First-principles data

Ti4P5 in I4/m by r2SCAN+SOC -> cell volume 301.1 Å³, number of formula units Z 2
TlCd4AsSe4 in No. 44 by r2SCAN+rVV10 -> cell volume (20 atoms) 576.8 Å³